Simulation summary

rev-vdW-DF2 gives ScSb3Se4Te2 (space group Pm, #6) a cell volume (10 atoms) of 281.4 Å³ and a volume per atom of 28.14 Å³.